Simulation summary

DFT (r2SCAN) gives ordered Ga<sub>0.75</sub>Al<sub>0.25</sub>N [P-43m] an electron effective mass for density of states calculations of 0.23 m0, a N<sub>c</sub> at 300 K of 2.7e+18 cm^-3, a CB1–CB2 separation of 1.05 eV, a hole mass of 1.1 m0, an effective hole mass for density of states calculations of 4.4 m0 and a N<sub>V</sub> (300 K) of 2.3e+20 cm^-3.